monoclinic Zn2CoAsO6 (C2/c); r2SCAN+U; electron DOS effective mass 4.5 m0; effective density of states for electrons at T = 300 K 2.4e+20 cm⁻³; CB1–CB2 separation 0.00 eV; effective hole mass 4.8 m0; mdh* 7.0 m0; valence band effective density of states Nv at 300 K 4.7e+20 cm⁻³
PdTeSe (P3m1); r2SCAN+rVV10; E_form -0.34 eV atom⁻¹
monoclinic C4H7N3O (P21/c); r2SCAN+rVV10; electron DOS effective mass 3.0 m0; effective density of states for electrons at T = 300 K 1.3e+20 cm⁻³; CB1–CB2 separation 0.01 eV; effective hole mass 8.4 m0; mdh* 12 m0; valence band effective density of states Nv at 300 K 9.8e+20 cm⁻³
NdPt2B (P6222), (10-10) surface, ending in half a plane of Pt over NdB and, on the other side, ending in half a plane of Pt over Pt; r2SCAN; average surface formation energy 1.61 J m-2; average of the principal surface stresses (mean of both faces, tension positive) 1.3 N/m
tetragonal FeIn5 (I4/mcm); r2SCAN; net spin moment 0.38 μ_B/atom
monoclinic K8O4Br (C2/m); r2SCAN; Curie transition temperature 26 K; mean-field ordering temperature 57 K; ΘCW 55 K; spin wave (SW) bandwidth WSW 206 meV
monoclinic Ba9B60O20 (P21); r2SCAN; volumetric mass density 4.12 g/cm^3; energy above the convex hull of competing phases 47 meV per atom; E_coh 6.32 eV atom⁻¹
rhombohedral In4Te2SeS (R3m); rVV10; bulk modulus 28 GPa
Co2AlSi, (110) film, thickness: approx. 8 Å, indexing: ordered cell, substitution: In for outermost Al; HISS; D(E) averaged from about 0.2 eV below to about 0.2 eV above EF 0.268 states/eV per atom; maximum local spin moment 1.236 μ_B
monoclinic C10H8Cl4O6Pb (C2/c), self-trapped hole; r2SCAN+rVV10; polaron binding energy 0.59 eV; energy level above the valence band maximum 1.53 eV; lattice deformation energy 0.94 eV; hopping activation energy Ea 0.25 eV
rhombohedral thallium(I) oxide (Tl2O) (R-3m); HSE06 with spin-orbit coupling; difference between the direct and fundamental band gaps (HSE06+SOC) 0.00 eV; HSE06 energy gap without minus with spin-orbit interaction 0.10 eV
monoclinic ScGa7N8 (Cm); HSE06; ε∞ 5.28; refractive index 2.30; refractive index anisotropy (Δn) 0.027; below-gap reflectance 0.155; electronic polarizability volume 26.4 Å³ per formula unit
VMoIrAu (Pmmm), on the lattice of VMoIrRh; LDA; D(E) averaged from about 0.2 eV below to about 0.2 eV above EF 0.714 states/eV per atom; mean Fermi speed 3.812 10⁵ m/s
monoclinic C12H14CuN4O4 (P21); r2SCAN+rVV10 shifted to the HSE06 gap; refractive index in the long-wavelength limit 1.65; ε∞ 2.73; refractive index at 589 nm 1.68; birefringence Δn at long wavelengths 0.092; birefringence value (Δn) at λ = 589 nm 0.096; V-number 38
MgAgAs-type ErPtSb; r2SCAN; ratio of bulk modulus to shear modulus 2.02; compressional wave velocity 4.03 km/s; transverse acoustic velocity 2.20 km/s; average sound velocity 2.45 km/s; Debye temperature (ΘD) 256 K; minimum lattice thermal conductivity κ_min 0.58 W/m·K
tetragonal Al2SbP (P-4m2); r2SCAN + spin-orbit coupling (remark: The undoped crystal's own electrons and holes change the coefficient by 10 μV/K or more up to 10¹⁸ per cm³ at 900 K, and the second set's often at heavier doping and lower temperature too. Those values hang on the gap, and on giving electrons and holes the same relaxation time. r2SCAN usually makes a gap too narrow. HSE06 gives these bands a gap of 1.05 eV); conductivity-to-relaxation-time ratio (undoped, a direction, 600 K) 0.0016 ×10¹⁸ per Ω m s; conductivity-to-relaxation-time ratio (undoped, a direction, 900 K) 0.044 ×10¹⁸ per Ω m s; undoped electrical conductivity over relaxation time along the c axis at 600 K 0.0016 ×10¹⁸ per Ω m s; undoped electrical conductivity over relaxation time along the c axis at 900 K 0.041 ×10¹⁸ per Ω m s
trigonal GaGeAsSe (P3m1); r2SCAN+rVV10; electric field gradient Vzz at Ga -7.03 ×10²¹ V/m²; Ga quadrupolar asymmetry parameter ηQ 0.00; magnitude of CQ(Ga) 29.1 MHz; frequency of the uppermost Ga NQR line 14.5 MHz; electric field gradient Vzz at Ge -4.66 ×10²¹ V/m²; Ge quadrupolar asymmetry parameter ηQ 0.00
Sn18.5Ga17.8O63.7 glass; r2SCAN+rVV10 (remark: a learned potential made the glass; this method failed its lab check; its conductivities tend to be low); κAF at 100 K 0.454 W/m·K; κAF at 150 K 0.613 W/m·K; κAF at 200 K 0.723 W/m·K; κAF at 250 K 0.800 W/m·K; κAF at 400 K 0.924 W/m·K; κAF at 500 K 0.962 W/m·K
cubic HfCuZn2 (F-43m); PET-OMat-S (machine-learned potential) (remark: without LO-TO splitting); ω_max(Γ) 188 cm-1
cubic CoPt3 (Pm-3m), Rh_{Co}, substitution level 1/8; optB88-vdW; D(E) averaged from about 0.4 eV below to about 0.4 eV above EF 1.382 states/eV per atom; spin polarisation of the electronic states near the Fermi level -37.42 %; maximum local spin moment 1.950 μ_B
TiGe2 on CdSe(0001); r2SCAN with HSE06 band edges (remark: this method failed a lab check: a barrier's change between two contacts on one III–V crystal; this method failed a lab check: a barrier's change between two nitrides or other such compounds on Si or Ge); ΦBn -0.329 eV; ΦBp 1.74 eV
orthorhombic LaYW2N6 (Amm2); r2SCAN+rVV10 (remark: doubtful: it includes the strain energy of another functional's geometry); E_form -1.21 eV atom⁻¹
monoclinic BaCa2PbCl8 (P2/m); r2SCAN+rVV10 shifted to the HSE06 gap; threshold energy for direct absorption of 1 per micrometer 5.39 eV; calculated excess of the optical onset over the energy gap 0.07 eV; threshold energy for direct absorption of 10 per micrometer 5.51 eV; absorption coefficient at 589 nm from direct transitions 0.00 per μm; ideal solar cell efficiency η (thickness L = 0.5 μm, direct absorption) 0.0 %
tetragonal CuGa3P2Se2 (P-4m2), holes; r2SCAN + spin-orbit coupling (remark: The undoped crystal's own electrons and holes change the coefficient by 10 μV/K or more up to 10¹⁹ per cm³ at 900 K, and the second set's often at heavier doping and lower temperature too. Those values hang on the gap, and on giving electrons and holes the same relaxation time. r2SCAN usually makes a gap too narrow. HSE06 gives these bands a gap of 1.53 eV); Seebeck coefficient at 900 K and a carrier concentration of 1e+18 cm⁻³ 142 uV/K; Seebeck coefficient at 900 K and a carrier concentration of 1e+19 cm⁻³ 530 uV/K; Seebeck coefficient at 900 K and a carrier concentration of 1e+20 cm⁻³ 347 uV/K; Seebeck coefficient at 900 K and a carrier concentration of 1e+21 cm⁻³ 162 uV/K